Calculated properties

rock-salt CaSe in Fm-3m, at 4 GPa
functional: DFT (LDA)
average linear CTE at room temperature: 10.36 10⁻⁶/K
macroscopic Grüneisen parameter at room temperature: 1.346
heat capacity at room temperature under constant pressure: 47.44 J/(mol K)
entropy S at T = 298.15 K: 63.92 J/(mol K)
observed: CaSe (B1, Fm-3m) at ambient pressure: standard entropy = 67 J/(mol K) (298.15 K); CaSe (Fm-3m) at ambient pressure: heat capacity = 11.5 cal/(mol K) (298.15 K)